According to r²SCAN+rVV10 shifted to the HSE06 gap, C7H2Cl3N (P21/c) has a direct-transition absorption onset at α = 1 × 10⁴ cm⁻¹ of 4.34 eV, a calculated absorption edge offset above Eg of 0.02 eV, a direct-transition absorption onset at α = 10 × 10⁴ cm⁻¹ of 4.40 eV, a direct absorption coefficient at 589 nm of 0.00 per μm and an ideal solar cell efficiency for a 0.5 μm thick absorber with direct absorption only of 0.0 %.
According to r²SCAN+rVV10, melt-quenched amorphous Si38C62 (at.%, density 2.324 g/cm³) (remark: a learned potential made the glass) has a Young modulus of 187.683 GPa, an average bond length of 1.830 Å, an energy of formation from the elements of 0.461 eV atom⁻¹ and a P of -5.817 GPa.
According to r²SCAN with HSE06 band edges, Ti at the Zr position in orthorhombic zirconium oxide (Pca2_1) has an emission linewidth at 300 K for hole capture by the -1 charge state of 0.64 eV.
According to optB88-vdW, CuInSnS4 (I-4) has an elastic stiffness c13 of 30.12 GPa, an elastic stiffness c33 of 55.41 GPa, an elastic stiffness c44 of 27.36 GPa, a Voigt-Reuss-Hill Poisson ratio ν_VRH of 0.382, a polycrystalline longitudinal elastic wave velocity vl of 3.369 km s⁻¹ and a shear sound speed (polycrystalline) of 1.472 km s⁻¹.
At the DFT (r2SCAN) level, monoclinic Ca2PdGe (P2_1/m) shows an optical dielectric constant (real part, 633 nm) of -2.0 and an imaginary permittivity ε″ at 633 nm of 14.
At the r²SCAN with HSE06 band edges level, an O-site vacancy in triclinic Bi6Ti3TeO18 (P1) (1a (0.39, 0.04, 0.91), allowed μi giving the lowest defect ΔHf) (remark: further charges may be stable) shows a formation energy (charge +2, Fermi level at VBM) of -2.65 eV, a formation energy (charge +1, Fermi level at VBM) of 0.63 eV and a formation energy (charge 0, Fermi level at VBM) of 3.78 eV.
At the r²SCAN+rVV10 level, orthorhombic K2LiCrSe4 (Fddd) shows a selenium electric field gradient (Vzz) of -9.16 ×10²¹ V/m² and an electric field gradient asymmetry η at the selenium nucleus of 0.83.
At the r²SCAN+U+rVV10 shifted to the HSE06 gap level, orthorhombic VBr2Cl (Cmcm) shows a refractive index n (λ → ∞) of 2.04, an optical permittivity ε_opt of 4.15, a RI at 589 nm of 2.13, a long-wavelength refractive-index anisotropy of 0.191, a Δn(589 nm) of 0.226 and a direct-transition absorption onset at α = 1 × 10⁴ cm⁻¹ of 2.84 eV.